First-principles data

With DFT (r2SCAN), we obtain for niobium monoxide on CdZnTe$_{2}$(110) a specific interfacial energy of -0.13 J m-2. Calculations on Ba$_{3}$SSe$_{2}$ in Immm (+1.5% shear strain between [001] and [100]) with vdW-DF-C09 yield a harmonic average of the effective mass of holes over crystal directions of 0.479 m_e.